Computed values

Calculations on AgCd2GaO4 (space group Aem2, orthorhombic) with GGA-PBEsol yield a conventional cell volume (Z = 4) of 474.0 Å³.
With r²SCAN, we obtain for PbFCl-type LaSF a volume of the conventional unit cell (6 atoms) of 114.2 Å³.
Calculations on Mg3Ru (space group Pmmn) with r²SCAN yield a volume of the unit cell (8 atoms) of 137.6 Å³.
Calculations on Ca2ScAg3 (space group P4/mmm, tetragonal) with r2SCAN+D3(BJ)+SOC yield a unit cell volume of 134.8 Å³, a number of atoms in the cell of 6 and a volume per atom of 22.47 Å³.
With r2SCAN+rVV10, we obtain for TaOI2Cl (space group C2/m, monoclinic) a cell volume of 577.2 Å³ and a number of formula units Z of 4.
With LAK, we obtain for OsAl (space group Pm-3m, cubic) a unit cell volume (Z = 1) of 27.24 Å³.
Calculations on Ir2CoCuAl4 (space group C222, orthorhombic) with HSE yield a conventional cell volume of 214.1 Å³ and a number of atoms in the cell of 16.
Calculations on RbTaO3 (space group R3m, rhombohedral) with r²SCAN yield a volume of the unit cell (hexagonal axes) of 199.0 Å³ and a number of formula units Z of 3.
With r²SCAN, we obtain for CsMoO3(IO3) (space group Pna21, orthorhombic) a conventional cell volume of 618.8 Å³ and a number of atoms in the cell of 36.
Calculations on Sc5Au4Sn (space group P4/mmm, tetragonal) with r²SCAN yield a unit-cell volume of 200.7 Å³, a number of atoms in the cell of 10 and a volume per atom of 20.07 Å³.
Calculations on MgCdCa2O4 (space group R3m, rhombohedral) with r²SCAN yield a volume of the unit cell (hexagonal axes) of 380.6 Å³ and a number of formula units Z of 3.
With r²SCAN, we obtain for Eu2PtCuAl4 (space group Pm, monoclinic) a unit cell volume (8 atoms) of 164.2 Å³ and a volume per atom of 20.53 Å³.
With GGA-PBE, we obtain for Pt a unit cell volume of 62.40 Å³, a number of atoms in the cell of 4 and a volume per atom of 15.60 Å³.
Calculations on AlSi2S6 (space group C222, orthorhombic) with GGA-PBEsol yield a unit cell volume (18 atoms) of 491.8 Å³ and a volume per atom of 27.32 Å³.
Calculations on SnTe (space group Pnma, orthorhombic) with r2SCAN+rVV10 yield a volume of the unit cell (Z = 4) of 257.7 Å³ and a volume per atom of 32.21 Å³.
With r²SCAN, we obtain for AgZn2InTe4 (space group I-4, tetragonal) a volume of the unit cell (16 atoms) of 498.4 Å³.
Calculations on La2NiSiS6 (space group P4/mmm, tetragonal) with GGA-PBEsol yield a conventional cell volume of 185.4 Å³, a number of atoms in the cell of 10 and a volume per atom of 18.54 Å³.
Calculations on B2 MgLa (space group Pm-3m) with GGA-PBE yield a unit cell volume of 62.16 Å³, a number of atoms in the cell of 2 and a volume per atom of 31.08 Å³.
Calculations on Ca2IrAgN (space group P4/mmm, tetragonal) with HSE yield a unit cell volume of 97.48 Å³, a number of atoms in the cell of 5 and a volume per atom of 19.50 Å³.
Calculations on W2As3 (space group C2/m, monoclinic) with SevenNet-l3i5 (machine-learned potential) yield a cell volume V (Z = 4) of 356.3 Å³.
Calculations on CrFe2ScN (space group P4/mmm, tetragonal) with rev-vdW-DF2 yield a unit cell volume of 56.59 Å³, a number of formula units Z of 1 and a volume per atom of 11.32 Å³.
With GGA-PBEsol, we obtain for MnMoFe2As4 (space group Pm, monoclinic) a cell volume V (8 atoms) of 111.9 Å³.
Calculations on ZrTiV2Si4 (space group Pmm2, orthorhombic) with r²SCAN yield a cell volume V of 119.7 Å³ and a number of formula units Z of 1.
Calculations on MgRuRhSi (space group F-43m, cubic) with GGA-PBEsol yield a conventional cell volume (Z = 4) of 208.4 Å³.
Calculations on HgF2 (space group Pnma, orthorhombic) with r²SCAN yield a unit cell volume of 155.5 Å³ and a number of formula units Z of 4.
Calculations on AcAgOS (space group P4/nmm, tetragonal) with r²SCAN yield a volume of the conventional unit cell of 160.8 Å³, a number of formula units Z of 2 and a volume per atom of 20.10 Å³.
With r²SCAN, we obtain for CaC2 (space group I4/mmm, tetragonal) a unit cell volume (6 atoms) of 96.66 Å³.
Calculations on Fe5Pt3 (space group Cmmm, orthorhombic) with GGA-PBE yield a unit-cell volume of 216.6 Å³ and a number of formula units Z of 2.
Calculations on Zr2Pt2AlBi (space group I-42d) with PET-MAD-S 1.6 (machine-learned potential) yield a unit cell volume of 515.5 Å³ and a number of atoms in the cell of 24.
With PET-MAD-S 1.6 (machine-learned potential), we obtain for Si3Ge2Sn (space group Imm2, orthorhombic) a unit cell volume (12 atoms) of 279.1 Å³.
With MS-B86bl, we obtain for Sc2TiZnN (space group P4/mmm, tetragonal) a cell volume of 80.27 Å³, a number of atoms in the cell of 5 and a volume per atom of 16.05 Å³.
With PBE+D3, we obtain for MgI2 (space group R-3m, rhombohedral) a unit cell volume (hexagonal axes, Z = 3) of 313.7 Å³.